Calculated properties

formula, symmetry, case, method, density of states within about 0.4 eV of the Fermi level [states/eV per atom]
Cu2SrO3, Pmmn, "point defect Br_{O} (6-fold site), 1 of 24 replaced", HSE06, 0.244